- monoclinic hafnium oxide (P2₁/c, no. 14), Sc substitutional on Hf: HSE06 (remark: further charges may be stable) charge-state transition level (+2/+1) referenced to the VBM 0.30 eV, charge-state transition level (+2/+1) under the CBM 5.42 eV, charge-state transition level (+1/-1) referenced to the VBM 0.85 eV, charge-state transition level (+1/-1) under the CBM 4.86 eV
- calcium acid pyrophosphate (C2/c, no. 15), Y substitutional on Ca: HSE06 charge-state transition level (+1/-1) referenced to the VBM 5.54 eV, charge-state transition level (+1/-1) under the CBM 2.16 eV
- 4H-SiC (P63mc), B on C's site next to a vacancy of C: HSE06 charge-state transition level (+1/0) referenced to the VBM 1.94 eV, charge-state transition level (+1/0) under the CBM 1.20 eV, charge-state transition level (0/-1) referenced to the VBM 1.98 eV, charge-state transition level (0/-1) under the CBM 1.16 eV
- Ge₂Sb₂Se₅ (P-3m1, no. 164), missing Se atom, Wyckoff position 2d (1/3, 2/3, 0.41): r2SCAN+rVV10 with HSE06 band edges (remark: further charges may be stable) charge-state transition level (+2/0) referenced to the VBM 0.24 eV, charge-state transition level (+2/0) under the CBM 0.23 eV
- Cd₂S₃Zn (Imm2, no. 44), H interstitial defect: r2SCAN with HSE06 band edges charge-state transition level (+1/-1) referenced to the VBM 2.06 eV, charge-state transition level (+1/-1) under the CBM 0.31 eV
- hafnon (hafnium silicate), complex of a N substitutional on O and a F substitutional on O: HSE06 charge-state transition level (+3/+2) referenced to the VBM 0.74 eV, charge-state transition level (+3/+2) under the CBM 6.50 eV, charge-state transition level (+2/+1) referenced to the VBM 1.04 eV, charge-state transition level (+2/+1) under the CBM 6.20 eV, charge-state transition level (+1/0) referenced to the VBM 2.13 eV, charge-state transition level (+1/0) under the CBM 5.11 eV
- X1-LSO, Cl substitutional on O, atomic position 4e: 0.29, 0.06, 0.3: r2SCAN with HSE06 band edges charge-state transition level (+1/-1) referenced to the VBM 4.91 eV, charge-state transition level (+1/-1) under the CBM 1.44 eV
- Ca3Ti2O7 (Cmc21), interstitial H: HSE06 charge-state transition level (+1/-1) referenced to the VBM 3.90 eV, charge-state transition level (+1/-1) under the CBM 0.16 eV
- In2Te3 (I41md), interstitial In: HSE06 (remark: further charges may be stable) charge-state transition level (+2/+1) referenced to the VBM 0.01 eV, charge-state transition level (+2/+1) under the CBM 1.91 eV, charge-state transition level (+1/0) referenced to the VBM 1.85 eV, charge-state transition level (+1/0) under the CBM 0.07 eV
- chalcopyrite cadmium silicon phosphide, As substitutional on Si: HSE06 charge-state transition level (+1/0) referenced to the VBM 1.57 eV, charge-state transition level (+1/0) under the CBM 0.44 eV, charge-state transition level (0/-1) referenced to the VBM 1.88 eV, charge-state transition level (0/-1) under the CBM 0.13 eV
- FO₅SeSrV (Pbca, no. 61), Ni substitutional on vanadium: DD-RSH-CAM charge-state transition level (-2/-3) referenced to the VBM 5.57 eV, charge-state transition level (-2/-3) under the CBM 0.77 eV
- ordered Ca₃BiAs₀.₅P₀.₅ (P2₁/c, no. 14), missing Ca atom, atomic position 4e: 0.36, 0.2, 0.05: DD-RSH-CAM (remark: further charges may be stable) charge-state transition level (+4/+3) referenced to the VBM 0.04 eV, charge-state transition level (+4/+3) under the CBM 1.45 eV, charge-state transition level (+3/+2) referenced to the VBM 0.11 eV, charge-state transition level (+3/+2) under the CBM 1.38 eV, charge-state transition level (+2/-2) referenced to the VBM 0.60 eV, charge-state transition level (+2/-2) under the CBM 0.89 eV
- BiO₈P₂Y (I-4m2, no. 119), F substitutional on O, Wyckoff site 8i, x = 0.17, y = 0, z = 0.66: HSE06 (remark: further charges may be stable) charge-state transition level (+1/-1) referenced to the VBM 4.16 eV, charge-state transition level (+1/-1) under the CBM 2.08 eV
- monoclinic ZrO2 (P21/c), Sc on Zr's site next to Si on Zr's site: HSE06 (remark: some electrons of Sc_Zr–Si_Zr(-2) may be the host's own) charge-state transition level (-1/-2) referenced to the VBM 4.86 eV, charge-state transition level (-1/-2) under the CBM 0.34 eV
- BCl₂KO₃Zn₂ (R32, no. 155), missing O atom: r2SCAN with HSE06 band edges (remark: further charges may be stable) charge-state transition level (+2/0) referenced to the VBM 2.22 eV, charge-state transition level (+2/0) under the CBM 3.37 eV
- AsI₆MgRb (P312, no. 149), native I interstitial: r2SCAN+rVV10 with HSE06 band edges charge-state transition level (+1/0) referenced to the VBM 1.64 eV, charge-state transition level (+1/0) under the CBM 1.57 eV, charge-state transition level (0/-1) referenced to the VBM 1.68 eV, charge-state transition level (0/-1) under the CBM 1.54 eV
- C21H14BrClN2 (P-1), Cl vacancy: DD-RSH-CAM charge-state transition level (0/-1) referenced to the VBM 4.24 eV, charge-state transition level (0/-1) under the CBM 1.13 eV
- Al2GeSe (I-42d), N on Ge's site: r2SCAN with HSE06 band edges charge-state transition level (+1/-1) referenced to the VBM 1.20 eV, charge-state transition level (+1/-1) under the CBM 0.61 eV
- O₂₅Ta₉V (I-4, no. 82), vanadium-on-Ta antisite defect, Wyckoff position 8g (0.12, 0.68, 1.0): r2SCAN with HSE06 band edges charge-state transition level (0/-1) referenced to the VBM 2.62 eV, charge-state transition level (0/-1) under the CBM 1.43 eV, charge-state transition level (-1/-2) referenced to the VBM 3.27 eV, charge-state transition level (-1/-2) under the CBM 0.77 eV
- β-silicon nitride, Ta interstitial defect: r2SCAN with HSE06 band edges charge-state transition level (+1/0) referenced to the VBM 3.69 eV, charge-state transition level (+1/0) under the CBM 2.08 eV, charge-state transition level (0/-1) referenced to the VBM 5.19 eV, charge-state transition level (0/-1) under the CBM 0.58 eV
- FNa₅Nd₄O₁₆Si₄ (I-4, no. 82), Al substitutional on Si: HSE06 (remark: 4f levels left out) charge-state transition level (0/-1) referenced to the VBM 1.19 eV, charge-state transition level (0/-1) under the CBM 5.13 eV
- Ag₂MgS₄Sn (I-4, no. 82), Li substitutional on Mg: r2SCAN with HSE06 band edges charge-state transition level (0/-1) referenced to the VBM 0.10 eV, charge-state transition level (0/-1) under the CBM 1.82 eV
- Bi2Al4O9 (Pbam), N on O's site, site 4g at 0.14 0.07 0: HSE06 charge-state transition level (+2/+1) referenced to the VBM 0.71 eV, charge-state transition level (+2/+1) under the CBM 3.38 eV, charge-state transition level (+1/0) referenced to the VBM 0.82 eV, charge-state transition level (+1/0) under the CBM 3.28 eV, charge-state transition level (0/-1) referenced to the VBM 1.61 eV, charge-state transition level (0/-1) under the CBM 2.48 eV
- Ba₂O₁₆Zr₇ (R-3, no. 148), Al substitutional on Zr, 18f site at (0.0, 0.37, 0.88): r2SCAN with HSE06 band edges (remark: further charges may be stable) charge-state transition level (0/-1) referenced to the VBM 1.10 eV, charge-state transition level (0/-1) under the CBM 4.32 eV
- O-Ta glass (28.6 at.% Ta, balance O), Ge substitutional on Ta, site average: HSE06 (remark: this method failed its lab check; a learned potential made the glass) charge-state transition level (0/-1) referenced to the VBM 1.16 eV, charge-state transition level (0/-1) under the CBM 3.72 eV, charge-state transition level (-1/-2) referenced to the VBM 4.69 eV, charge-state transition level (-1/-2) under the CBM 0.19 eV, charge-state transition level (-2/-3) referenced to the VBM 3.29 eV, charge-state transition level (-2/-3) under the CBM 1.59 eV
- ordered Mg₀.₇₅Zn₀.₂₅O (Pmmm, no. 47), Al substitutional on Zn: HSE06 charge-state transition level (+1/0) referenced to the VBM 4.85 eV, charge-state transition level (+1/0) under the CBM 0.03 eV
- ordered Mg₀.₅Cd₀.₅Se (P-4m2, no. 115), missing Se atom: r2SCAN+rVV10 with HSE06 band edges (remark: further charges may be stable) charge-state transition level (+2/0) referenced to the VBM 1.23 eV, charge-state transition level (+2/0) under the CBM 1.27 eV
- monoclinic strontium metaniobate, native Sr interstitial: HSE06 (remark: further charges may be stable) charge-state transition level (+2/+1) referenced to the VBM 4.20 eV, charge-state transition level (+2/+1) under the CBM 0.34 eV
- hexagonal lithium phosphide, missing Li atom, Wyckoff position 4f (1/3, 2/3, 0.58): r2SCAN with HSE06 band edges charge-state transition level (0/-1) referenced to the VBM 0.13 eV, charge-state transition level (0/-1) under the CBM 1.17 eV
- wurtzite zinc oxide, native O interstitial: r2SCAN with HSE06 band edges (remark: further charges may be stable) charge-state transition level (0/-2) referenced to the VBM 2.47 eV, charge-state transition level (0/-2) under the CBM 0.05 eV
- amorphous Ga2O3, holes trapped by the film itself, mean over sites: r²SCAN (remark: the same calculation in HSE06 failed its lab check; a learned potential made the glass) charge-state transition level (+2/+1) referenced to the VBM 0.23 eV, charge-state transition level (+1/0) referenced to the VBM 0.11 eV, charge-state transition level (+2/0) referenced to the VBM 0.17 eV
- TlBiTe2 (R-3m), interstitial Te: HSE06 charge-state transition level (+2/0) referenced to the VBM 0.00 eV, charge-state transition level (+2/0) under the CBM 0.66 eV